Calculated properties

When ScRuAs (P-62m) is calculated with r²SCAN, the states at the Fermi level per eV per atom of its element (Sc 3d) is 0.36, the states at the Fermi level per eV per atom of its element (Ru 4d) is 0.42, the states at the Fermi level per eV per atom of its element (As 4s) is 0.012 and the states at the Fermi level per eV per atom of its element (As 4p) is 0.083.

When Co₃Fe (P1̄, triclinic) is calculated with r²SCAN, the states at the Fermi level per eV per atom of its element (Fe 3d) is 0.42 and the states at the Fermi level per eV per atom of its element (Co 3d) is 0.72.

When AgSc₂Zn (Fm3̄m, cubic) is calculated with r²SCAN, the states at the Fermi level per eV per atom of its element (Sc 3d) is 0.98, the states at the Fermi level per eV per atom of its element (Ag 4d) is 0.087 and the states at the Fermi level per eV per atom of its element (Zn 3d) is 0.011.

When HfTe₆Tl₂U₂ (C2/m, monoclinic) is calculated with r2SCAN+rVV10, the states at the Fermi level per eV per atom of its element (Tl 6s) is 0.00, the states at the Fermi level per eV per atom of its element (Tl 6p) is 0.005, the states at the Fermi level per eV per atom of its element (U 6d) is 0.048, the states at the Fermi level per eV per atom of its element (U 5f) is 0.11, the states at the Fermi level per eV per atom of its element (Hf 5d) is 0.062 and the states at the Fermi level per eV per atom of its element (Te 5s) is 0.00.

We ran r²SCAN on LaIr4Ge6 (I-42m) and found that its states at the Fermi level per eV per atom of its element (La 5d) is 0.22, its states at the Fermi level per eV per atom of its element (La 4f) is 0.056, its states at the Fermi level per eV per atom of its element (Ir 5d) is 0.17, its states at the Fermi level per eV per atom of its element (Ge 4s) is 0.023 and its states at the Fermi level per eV per atom of its element (Ge 4p) is 0.17.

We ran r²SCAN on Pt5Cu3 (Cmmm) and found that its states at the Fermi level per eV per atom of its element (Pt 5d) is 0.87 and its states at the Fermi level per eV per atom of its element (Cu 3d) is 0.29.

When Hf2ZnSi2 (C2/m) is calculated with r²SCAN, the states at the Fermi level per eV per atom of its element (Hf 5d) is 0.46, the states at the Fermi level per eV per atom of its element (Zn 3d) is 0.011 and the states at the Fermi level per eV per atom of its element (Si 3p) is 0.063.

When Ti2TaNbC4 (P2/m) is calculated with r²SCAN, the states at the Fermi level per eV per atom of its element (Ti 3d) is 0.41, the states at the Fermi level per eV per atom of its element (Ta 5d) is 0.36, the states at the Fermi level per eV per atom of its element (Nb 4d) is 0.50 and the states at the Fermi level per eV per atom of its element (C 2p) is 0.15.

We ran r²SCAN on LaRhPdSn2 (P4/nmm) and found that its states at the Fermi level per eV per atom of its element (La 5d) is 0.75, its states at the Fermi level per eV per atom of its element (La 4f) is 0.074, its states at the Fermi level per eV per atom of its element (Rh 4d) is 0.55, its states at the Fermi level per eV per atom of its element (Pd 4d) is 0.18, its states at the Fermi level per eV per atom of its element (Sn 5s) is 0.040 and its states at the Fermi level per eV per atom of its element (Sn 5p) is 0.33.

We ran r²SCAN on CuLaSi (Immm, orthorhombic) and found that its states at the Fermi level per eV per atom of its element (La 5d) is 0.58, its states at the Fermi level per eV per atom of its element (La 4f) is 0.041, its states at the Fermi level per eV per atom of its element (Cu 3d) is 0.063 and its states at the Fermi level per eV per atom of its element (Si 3p) is 0.15.

When Ba₂GePt (Amm2, orthorhombic) is calculated with r²SCAN, the states at the Fermi level per eV per atom of its element (Ba 5d) is 0.41, the states at the Fermi level per eV per atom of its element (Pt 5d) is 0.20, the states at the Fermi level per eV per atom of its element (Ge 4s) is 0.006 and the states at the Fermi level per eV per atom of its element (Ge 4p) is 0.40.

When NiPd₃Sn₆ (P2₁/c, monoclinic) is calculated with r²SCAN, the states at the Fermi level per eV per atom of its element (Ni 3d) is 0.34, the states at the Fermi level per eV per atom of its element (Pd 4d) is 0.20, the states at the Fermi level per eV per atom of its element (Sn 5s) is 0.086 and the states at the Fermi level per eV per atom of its element (Sn 5p) is 0.35.

When Mg₄Pd₅Sn (P4/mmm, tetragonal) is calculated with r²SCAN, the states at the Fermi level per eV per atom of its element (Pd 4d) is 0.19, the states at the Fermi level per eV per atom of its element (Sn 5s) is 0.19 and the states at the Fermi level per eV per atom of its element (Sn 5p) is 0.42.

We ran r²SCAN on Nb₃Ru (P4/mmm, tetragonal) and found that its states at the Fermi level per eV per atom of its element (Nb 4d) is 0.41 and its states at the Fermi level per eV per atom of its element (Ru 4d) is 0.36.

We ran r²SCAN on Ca₂In₂Mg₁₅ (R3̄m, rhombohedral) and found that its states at the Fermi level per eV per atom of its element (Ca 3d) is 0.60, its states at the Fermi level per eV per atom of its element (In 5s) is 0.040 and its states at the Fermi level per eV per atom of its element (In 5p) is 0.38.

When CoLa₆Mg₂N (I4/m, tetragonal) is calculated with r²SCAN, the states at the Fermi level per eV per atom of its element (La 5d) is 1.29, the states at the Fermi level per eV per atom of its element (La 4f) is 0.098, the states at the Fermi level per eV per atom of its element (Co 3d) is 0.47 and the states at the Fermi level per eV per atom of its element (N 2p) is 0.11.

We ran r²SCAN on AlMgPt₂ (Fm3̄m, cubic) and found that its states at the Fermi level per eV per atom of its element (Pt 5d) is 0.34 and its states at the Fermi level per eV per atom of its element (Al 3p) is 0.38.

We ran r²SCAN on YMgZn11 (C2/m) and found that its states at the Fermi level per eV per atom of its element (Y 4d) is 0.58 and its states at the Fermi level per eV per atom of its element (Zn 3d) is 0.005.

When CeGdS₂Se₄ (Amm2, orthorhombic) is calculated with r2SCAN+rVV10, the states at the Fermi level per eV per atom of its element (Ce 5d) is 0.056, the states at the Fermi level per eV per atom of its element (Ce 4f) is 1.75, the states at the Fermi level per eV per atom of its element (Gd 5d) is 0.020, the states at the Fermi level per eV per atom of its element (Gd 4f) is 0.009, the states at the Fermi level per eV per atom of its element (Se 4p) is 0.24 and the states at the Fermi level per eV per atom of its element (S 3p) is 0.021.

When Cr₂Fe₂GeMn₂Si (P4̄m2, tetragonal) is calculated with r²SCAN, the states at the Fermi level per eV per atom of its element (Cr 3d) is 0.78, the states at the Fermi level per eV per atom of its element (Mn 3d) is 0.56, the states at the Fermi level per eV per atom of its element (Fe 3d) is 0.96, the states at the Fermi level per eV per atom of its element (Ge 4s) is 0.041, the states at the Fermi level per eV per atom of its element (Ge 4p) is 0.14 and the states at the Fermi level per eV per atom of its element (Si 3p) is 0.30.

We ran r²SCAN on Al₄Mn₂Sc (I4/mmm, tetragonal) and found that its states at the Fermi level per eV per atom of its element (Sc 3d) is 0.94, its states at the Fermi level per eV per atom of its element (Mn 3d) is 0.74 and its states at the Fermi level per eV per atom of its element (Al 3p) is 0.22.

We ran r²SCAN on YAu2Zn (R-3m) and found that its states at the Fermi level per eV per atom of its element (Y 4d) is 0.85, its states at the Fermi level per eV per atom of its element (Au 5d) is 0.062 and its states at the Fermi level per eV per atom of its element (Zn 3d) is 0.007.

We ran r2SCAN+rVV10 on Bi₃La₆SbTe₂ (C2/m, monoclinic) and found that its states at the Fermi level per eV per atom of its element (Te 5s) is 0.003 and its states at the Fermi level per eV per atom of its element (Te 5p) is 0.053.

We ran r²SCAN on Fe₄GaNb (F4̄3m, cubic) and found that its states at the Fermi level per eV per atom of its element (Nb 4d) is 0.41, its states at the Fermi level per eV per atom of its element (Fe 3d) is 0.41, its states at the Fermi level per eV per atom of its element (Ga 4s) is 0.028 and its states at the Fermi level per eV per atom of its element (Ga 4p) is 0.26.

We ran r2SCAN+rVV10 on PuS₄SnTl₂ (P2/m, monoclinic) and found that its states at the Fermi level per eV per atom of its element (Tl 6s) is 0.008, its states at the Fermi level per eV per atom of its element (Tl 6p) is 0.022, its states at the Fermi level per eV per atom of its element (Pu 6d) is 0.027, its states at the Fermi level per eV per atom of its element (Pu 5f) is 1.29, its states at the Fermi level per eV per atom of its element (Sn 5s) is 0.070 and its states at the Fermi level per eV per atom of its element (Sn 5p) is 0.006.

When In₃MgSc₅ (P6₃/mcm, hexagonal) is calculated with r²SCAN, the states at the Fermi level per eV per atom of its element (Sc 3d) is 0.74, the states at the Fermi level per eV per atom of its element (In 5s) is 0.003 and the states at the Fermi level per eV per atom of its element (In 5p) is 0.13.

We ran r²SCAN on AlMnPdPt (F4̄3m, cubic) and found that its states at the Fermi level per eV per atom of its element (Mn 3d) is 0.19, its states at the Fermi level per eV per atom of its element (Pd 4d) is 0.22, its states at the Fermi level per eV per atom of its element (Pt 5d) is 0.28 and its states at the Fermi level per eV per atom of its element (Al 3p) is 0.37.

When NbSbSc (Pnma, orthorhombic) is calculated with r²SCAN, the states at the Fermi level per eV per atom of its element (Sc 3d) is 0.56, the states at the Fermi level per eV per atom of its element (Nb 4d) is 0.64, the states at the Fermi level per eV per atom of its element (Sb 5s) is 0.006 and the states at the Fermi level per eV per atom of its element (Sb 5p) is 0.058.

We ran r²SCAN on SrRhP (P213) and found that its states at the Fermi level per eV per atom of its element (Sr 4d) is 0.15, its states at the Fermi level per eV per atom of its element (Rh 4d) is 0.25 and its states at the Fermi level per eV per atom of its element (P 3p) is 0.20.

When CoFeHf (Imma, orthorhombic) is calculated with r²SCAN, the states at the Fermi level per eV per atom of its element (Hf 5d) is 0.49, the states at the Fermi level per eV per atom of its element (Fe 3d) is 0.47 and the states at the Fermi level per eV per atom of its element (Co 3d) is 0.62.

We ran r²SCAN on Mg₂Pt₃Sb (R3̄m, rhombohedral) and found that its states at the Fermi level per eV per atom of its element (Pt 5d) is 0.24, its states at the Fermi level per eV per atom of its element (Sb 5s) is 0.099 and its states at the Fermi level per eV per atom of its element (Sb 5p) is 0.37.

When La3Ga2Si2 (C2/m) is calculated with r²SCAN, the states at the Fermi level per eV per atom of its element (La 5d) is 0.67, the states at the Fermi level per eV per atom of its element (La 4f) is 0.055, the states at the Fermi level per eV per atom of its element (Ga 4s) is 0.015, the states at the Fermi level per eV per atom of its element (Ga 4p) is 0.13 and the states at the Fermi level per eV per atom of its element (Si 3p) is 0.14.